* LaFeAl2O6 (#123): r2SCAN meta-GGA (remark: another spin order may be lower) magnetic moment 5.00 μB per formula unit
* Ca7Ti3Ta5N15 (P2/m): r2SCAN meta-GGA magnetic moment 0.00 μB per formula unit
* Ti3V3Ge5 (#12): r2SCAN meta-GGA magnetic moment 0.00 μB per formula unit
* Co5Al2In (#139): WC (remark: another spin order may be lower) magnetic moment 4.68 μB per formula unit
* Ba2Ag2CuZnF14 (#15): r2SCAN+U magnetic moment 0.00 μB per formula unit
* LaCuON (#129): r2SCAN meta-GGA magnetic moment 1.0 μB per formula unit
* Be2MnCo (#225): optB88-vdW magnetic moment 2.91 μB per formula unit
* Sc2ZnN (#63): r2SCAN+rVV10 magnetic moment 0.00 μB per formula unit
* Y2CSe (#166): HSE06 hybrid DFT magnetic moment 0.00 μB per formula unit
* Li4Fe3CoS8 (#166): DFT (PBEsol) (remark: another spin order may be lower) magnetic moment 3.00 μB per formula unit
* Co5Pt (#155): r2SCAN meta-GGA magnetic moment 9.59 μB per formula unit
* FeCo2Pt4Ni (#10): N12 (remark: another spin order may be lower) magnetic moment 8.38 μB per formula unit